1. cobalt diselenide (CoSe2), film with its surfaces parallel to the (100) planes, ~9 Å thick: PBEsol+DMFT electronic heat capacity coefficient 8.715 mJ/(mol K²)
2. InAlMoO6 (P42nm, no. 102): r2SCAN phonon entropy at 50 K 6.3 J/(mol K), phonon entropy at 100 K 29.7 J/(mol K), phonon entropy at 200 K 89.1 J/(mol K), phonon entropy at 298 K 146.7 J/(mol K), phonon entropy at 600 K 277.2 J/(mol K), phonon entropy at 1000 K 385.2 J/(mol K)
3. Pd2Au (Immm, no. 71): PBEsol+DMFT electronic heat capacity coefficient 9.948 mJ/(mol K²)
4. Zr3Au2Al (P4/mmm, no. 123): r2SCAN energy above hull (E_hull) 61 meV atom⁻¹, cohesive energy Ec 5.11 eV atom⁻¹, total DOS at the Fermi energy 0.76 per eV per atom, unenhanced Sommerfeld coefficient γ 10.68 mJ/(mol K²), mass density 9.94 g cm⁻³, heat of formation with spin-orbit effects included -0.551 eV atom⁻¹
5. La2Cu5Si3 (Ibam, no. 72): r2SCAN energy above hull (E_hull) 41 meV atom⁻¹, cohesive energy Ec 4.61 eV atom⁻¹, total DOS at the Fermi energy 0.51 per eV per atom, unenhanced Sommerfeld coefficient γ 12.0 mJ/(mol K²), mass density 6.60 g cm⁻³
6. CsLiMgH4 (R3m, no. 160): PET-MAD, harmonic, on a structure that the potential relaxed and DFT didn't edge ratio ν_high/ν_low of the lowest-lying vibrational band gap predicted by an ML potential (1 for a gapless spectrum) 1.34, zero-point energy from a machine-learned potential 107.4 meV atom⁻¹, vibrational entropy at 298 K from a machine-learning potential 114.1 J/(mol K)
7. Zr3NbSi2C2 (P3m1): PBEsol+DMFT electronic heat capacity coefficient 11.464 mJ/(mol K²)
8. Ba2CaPt4Zn3 (P-4m2, no. 115): r2SCAN energy above hull (E_hull) 77 meV atom⁻¹, cohesive energy Ec 4.06 eV atom⁻¹, total DOS at the Fermi energy 0.44 per eV per atom, unenhanced Sommerfeld coefficient γ 10.4 mJ/(mol K²), mass density 9.71 g cm⁻³, heat of formation with spin-orbit effects included -0.695 eV atom⁻¹
9. Nb5CrMn4 (P4/mmm, no. 123): r2SCAN cohesive energy Ec 4.81 eV atom⁻¹, total DOS at the Fermi energy 0.42 per eV per atom, unenhanced Sommerfeld coefficient γ 10.0 mJ/(mol K²), mass density 8.52 g cm⁻³
10. TiVRu2 (P4/mmm, no. 123): PBEsol average linear thermal expansion coefficient at 300 K 7.441 10⁻⁶/K, Grüneisen parameter at 300 K 1.966, heat capacity Cp at 300 K 96.00 J/(mol K), entropy at 298.15 K 116.32 J/(mol K)
11. 1T-titanium(IV) selenide (TiSe2), sheared by +3% between the [1-100] and [0001] axes: PBEsol+DMFT electronic heat capacity coefficient 1.710 mJ/(mol K²)
12. TiNiRh2 (P4/mmm, no. 123): r2SCAN energy above hull (E_hull) 3 meV atom⁻¹, cohesive energy Ec 5.67 eV atom⁻¹, total DOS at the Fermi energy 0.79 per eV per atom, unenhanced Sommerfeld coefficient γ 7.48 mJ/(mol K²), mass density 9.87 g cm⁻³